According to DFT (r2SCAN), Sc6ZnP2S3 (C2/m) has a g(E_F) of 0.35 per eV per atom. According to hybrid DFT (HSE06), a Bi-for-Si substitution in amorphous Si4N2O5 (avg. over sites) (remark: this method failed its lab check in oxides; a learned potential made the glass; HSE06 spreads holes too much in silica) has a (+1/0) thermodynamic transition level above the valence band edge of 0.71 eV, a donor ionization energy (+1/0) of 4.74 eV, an acceptor ionization energy (0/-1) of 1.55 eV, a (0/-1) thermodynamic transition level below the conduction band edge of 3.91 eV, a (-1/-2) thermodynamic transition level above the valence band edge of 4.97 eV and a (-1/-2) thermodynamic transition level below the conduction band edge of 0.49 eV. According to r²SCAN and HSE06, La6FeSn2S14 (lanthanum iron tin sulfide) (P3, trigonal) has a largest longitudinal piezoelectric stress constant of 1.33 C m⁻², a max. longitudinal piezo coefficient d of 49.1 pC/N, a maximum shear piezoelectric coefficient d of 55.2 pC/N, an abs(d_h) of 6.7 pC/N, a maximum longitudinal piezoelectric voltage coefficient g_33* of 166 mV m/N and a maximum piezoelectric coupling k² for the thickness mode of 11.1 %. According to r²SCAN+U, 4H-BaSrMn2O6 has a magnetic moment per atom of 0.0 μ_B/atom. At the DFT (r2SCAN) level, B on Si's site in amorphous SiO2 (mean over sites) (remark: the same calculation in HSE06 failed its lab check; a learned potential made the glass) shows an acceptor ionization energy (0/-1) of 1.58 eV. According to DFT (r2SCAN), intermetallic HfRhIrAl (F-43m, cubic) has a saturation magnetisation μ_0M_s of 0.068 T and a spin polarization P at the Fermi energy of -26 %. According to DFT (r2SCAN), the (110) surface of Mg2Ir5SiB2 (P4/mbm) (ending in half a plane of Si over 2 Ir) has a change in distance of the outermost Si atoms from the slab midplane on relaxation of -0.28 Å. At the r²SCAN+U+rVV10 level, RbLi2MnCl6 (P1) shows a 4p-projected electron count per Rb site in the occupied bands of 6.0, a mean energy of the filled rubidium 4p states measured from the valence band edge of -8.66 eV, a 3d-projected electron count per Mn site in the occupied bands of 5.0, a mean energy of the filled manganese 3d states measured from the valence band edge of -3.66 eV, a 3p-projected electron count per Cl site in the occupied bands of 5.6 and a mean energy of the filled chlorine 3p states measured from the valence band edge of -1.78 eV. According to DFT (r2SCAN), PdCu4Zn4 (I4/mmm) has a Cu quadrupolar coupling magnitude of 10.3 MHz, a highest-frequency Cu NQR line of 5.41 MHz, an electric field gradient V_zz at Zn of 0.73 ×10²¹ V/m², a Zn quadrupolar asymmetry parameter η_Q of 0.94, a Zn quadrupolar coupling magnitude of 2.15 MHz and a highest-frequency Zn NQR line of 0.574 MHz. According to r²SCAN with spin–orbit coupling, ordered Ba0.5Ca0.5As (P-62m, hexagonal) (remark: The undoped crystal's own electrons and holes change the coefficient by 10 μV/K or more up to 10¹⁹ per cm³ at 300 K, up to 10²⁰ at 600 K and up to 10²⁰ at 900 K, and the second set's often at heavier doping and lower temperature too. Those values, of which some even have their sign reversed, hang on the gap, and on giving electrons and holes the same relaxation time. r2SCAN usually makes a gap too narrow. HSE06 gives these bands a gap of 0.46 eV) has an undoped Seebeck coefficient at 300 K of -238 μV K⁻¹, an undoped Seebeck coefficient at 600 K of -189 μV K⁻¹ and an undoped Seebeck coefficient at 900 K of -171 μV K⁻¹. At the DFT (r2SCAN) level, intermetallic YMg5Pt2 (Immm, orthorhombic) shows a rigidity modulus of 28.7 GPa, a tensile modulus of 75.9 GPa, a Poisson's coefficient ν of 0.32, a mass density of 5.99 g cm⁻³, an inverse volume compressibility of 70.4 GPa and a universal anisotropy index A^U of 1.3. At the DFT (PBEsol) level, Zr4CuIn3 (P4/mmm) (on the lattice of Zr4AuIn3) shows a mean density of states in a window of roughly ±0.2 eV centred on E_F of 0.637 states/eV per atom, a G_VRH of 48.24 GPa, an aggregate Young's modulus Y (VRH) of 123.8 GPa, an elastic constant C11 of 153.4 GPa, an elastic constant C12 of 55.54 GPa and an elastic constant C13 of 73.96 GPa. According to r²SCAN0, a neutral S-site vacancy (next to 1 Cd and 3 Mg) in Mg3Cd4S4Se3 (P1, triclinic) (supercell of 28 atoms) has a theoretical max. energy gap near E_F of 3.149 eV and a theoretical HOMO-LUMO gap of 3.149 eV. At the SevenNet-l3i5+D3(BJ) (machine-learned potential) level, BaSrLa4Cd2O10 (I422) shows a G_VRH of 20.83 GPa, an aggregate Young's modulus Y (VRH) of 58.06 GPa, an elastic constant C11 of 142.1 GPa, an elastic constant C12 of 62.45 GPa, an elastic constant C13 of 53.69 GPa and an elastic constant C33 of 197.5 GPa. According to DFT (r2SCAN), Zr3RuS6 (zirconium ruthenium sulfide) (R-3, rhombohedral) has an absorptive part of the interband relative permittivity at 0.5 eV of 33, an absorptive part of the interband relative permittivity at 0.75 eV of 22, an absorptive part of the interband relative permittivity at 1 eV of 17, an absorptive part of the interband relative permittivity at 1.25 eV of 12, an absorptive part of the interband relative permittivity at 1.5 eV of 10 and an absorptive part of the interband relative permittivity at 2 eV of 7.0. At the DFT (r2SCAN) level, Pb2As3O6Br (P21/m, monoclinic) shows a formation energy per atom of -1.3 eV per atom.